{"formula": "Zn3(PO4)2·4H2O", "sg": "P-1", "xc": "r²SCAN+SOC", "VB spin splitting [meV]": 0.00, "linear spin-splitting coefficient for holes [eV Å]": 0.00, "spin-splitting energy ΔE (CB) [meV]": 0.00, "spin-splitting parameter α of the conduction band [eV Å]": 0.00}
{"formula": "As1 Cs2 Na1 S4", "sg": "C2/m", "xc": "r²SCAN+SOC", "VB spin splitting [meV]": 0.00, "linear spin-splitting coefficient for holes [eV Å]": 0.00, "spin-splitting energy ΔE (CB) [meV]": 0.00, "spin-splitting parameter α of the conduction band [eV Å]": 0.00}